Simulation summary

| crystal | symmetry | method | remark | result |
|---|---|---|---|---|
| Ti2Co3Si | R-3m | r²SCAN | - | cell volume (hexagonal axes) 217.4 Å³; number of atoms in the cell 18; volume per atom 12.08 Å³ |
| tetragonal Sc₆PdAuIn₄ | I4/mmm, tetragonal | SG4 | - | unit cell volume 495.8 Å³; number of formula units Z 2; volume per atom 20.66 Å³ |
| tetragonal LiTiSn₂O₆ | I4/m, tetragonal | r²SCAN | - | unit cell volume 225.4 Å³; number of atoms in the cell 20; volume per atom 11.27 Å³ |
| monoclinic Ta₃NbN₄O₄ | Cm, monoclinic | DFT-LDA | - | conventional cell volume 315.3 Å³; number of atoms in the cell 24 |
| Ag2CuSbO4 | Cmmm | r²SCAN+rVV10 | - | volume of the unit cell (16 atoms) 225.6 Å³ |
| BiPtAlSe4 | C2/m | r²SCAN+rVV10 | - | unit-cell volume 688.5 Å³; number of formula units Z 4 |
| LiNiO2 | P21/m | r²SCAN+U | - | volume of the unit cell 133.8 Å³; number of atoms in the cell 16; volume per atom 8.360 Å³ |
| tetragonal Li₄SrN₂ | I4₁/amd, tetragonal | PET-MAD-S 1.6+D3(BJ) (machine-learned potential) | - | cell volume V (28 atoms) 378.9 Å³; volume per atom 13.53 Å³ |
| orthorhombic Ca₃TlAs | Cmcm, orthorhombic | r²SCAN | - | unit cell volume 568.0 Å³; number of formula units Z 4; volume per atom 28.40 Å³ |
| rhombohedral HgRhF₆ | R-3, rhombohedral | GGA-PBEsol | - | cell volume V (hexagonal axes) 336.9 Å³; number of formula units Z 3; volume per atom 14.04 Å³ |
| monoclinic Mg₂Ge₄Te₂SSe₃ | Cm, monoclinic | GGA-PBEsol | - | conventional cell volume 542.9 Å³; number of formula units Z 2 |
| Hg3Zn2S5 | R3m | GAM | - | volume of the unit cell (hexagonal axes) 750.7 Å³; number of formula units Z 3 |
| orthorhombic ScFeC₂ | Amm2, orthorhombic | r²SCAN | doubtful | conventional cell volume 85.12 Å³; number of atoms in the cell 8 |
| monoclinic SiGe | P2₁, monoclinic | GGA-PBEsol | - | unit-cell volume 227.4 Å³; number of formula units Z 6 |
| GaSiO2 | R-3m | r²SCAN | - | unit cell volume (hexagonal axes, Z = 6) 312.5 Å³; volume per atom 13.02 Å³ |
| Gd(C6H4O3N)(SO4)·2H2O | P-1 | r²SCAN+rVV10 | - | unit-cell volume 552.8 Å³; number of formula units Z 2; volume per atom 10.63 Å³ |